PBEsol+D3(BJ) gives wurtzite AlP [P63mc] a cell volume V (4 atoms) of 79.95 Å³ and a volume per atom of 19.99 Å³.
r²SCAN gives tetragonal Ga5PtLa [P4/mmm] a cell volume V (Z = 1) of 138.6 Å³.
r2SCAN+U+rVV10 predicts that Cu6MoO8 [R-3] has a cell volume V (hexagonal axes) of 478.8 Å³ and a number of atoms in the cell of 45.
GGA-PBEsol predicts that rhombohedral Nb3HfO8 [R-3m] has a cell volume V (hexagonal axes, 36 atoms) of 367.1 Å³.